Simulation summary

According to vdW-DF-cx, indium sulfide (InS) (P3m1) has a net magnetic moment of 0.00 μB/formula unit.
According to HSEsol, barium strontium silicide (BaSrSi4) (Pnma) has a net magnetic moment of 0.00 μB/formula unit.
At the LDA level, intermetallic MnSn2 (I4/mcm) (remark: other calculations of this phase find no net moment) shows a net magnetic moment of 1.81 μB/formula unit.
According to r2SCAN, Cs2Na(BF4)F2 (Amm2) has a net magnetic moment of 0.00 μB/formula unit.